Calculated properties

- Co1 Ni2 O8 P2 (P21): r2SCAN+U Curie–Weiss θ -29 K
- Ba1 Nb2 O8 Sn1 (C2/m): r2SCAN E_hull 124 meV atom⁻¹, cohesive energy (E_coh) 6.09 eV per atom, calculated density 4.56 g/cc, heat of formation with spin-orbit effects included -2.682 eV per atom
- C16H28Cl2N4PdS2 (P-1): r2SCAN+rVV10 E_hull 186 meV atom⁻¹, cohesive energy (E_coh) 4.32 eV per atom, calculated density 1.65 g/cc
- Pb3 Se2 Sn2 Te3 (C2/m), (1 0 0) face, 6.4 Å thin film: PBEsol valence band maximum below the vacuum level 4.39 eV
- Bi3 S8 Tl4 Tm1 (R-3m): r2SCAN+rVV10 CBM effective mass 0.21 m_e
- Cr3B7O13Br (F-43c), at 300 K: r2SCAN+U 50% thermal conductivity accumulation frequency at 100 nm grain size 80 cm⁻¹, 90% thermal conductivity accumulation frequency at 100 nm grain size 539 cm⁻¹
- TiAlN2(001) [rock salt (100)]/Re(10-10): r2SCAN+rVV10 work of separation 3.36 J/m^2, d_min (film–substrate) 2.18 Å, ΔΦ (TiAlN2 relative to Re) -3.08 eV
- Ba1 O8 Pd1 V2 (P-3): r2SCAN shifted to the HSE06 gap long-wavelength index of refraction 2.22, ε∞ 4.95, refractive index at 589 nm 2.34, birefringence in the long-wavelength limit 0.022, Δn(589 nm) 0.056, Abbe number 13
- La2 Si1 (Pnma): r2SCAN Vzz(Si) -1.08 ×10²¹ V/m², electric field gradient asymmetry η at the silicon nucleus 0.86
- B6 Nb2 Ta1 Ti2 (Cmmm): r2SCAN unscreened Drude plasma energy 3.67 eV, smallest principal value of unscreened ħω_p 3.01 eV, energy of the lowest plasmon mode 22.16 eV, solar-weighted absorptance of an optically thick sample 45 %, visible light transmittance of a 10 nm film 26 %, spectral extent of optical hyperbolicity 0.00 eV
- Hf1 Pd1 Zn4 (P6/mmm), cadmium dopant on a zinc site, 1 out of 24: HSE06 density of states N(E) averaged over approximately EF ± 0.4 eV 0.260 states/eV per atom
- In0.5Ga0.5As/CdS on InP(110): HSE06 + SOC valence band offset ΔEv (positive if lower in CdS) 1.39 eV, theoretical band gap of In0.5Ga0.5As 0.644 eV, theoretical band gap of CdS 2.09 eV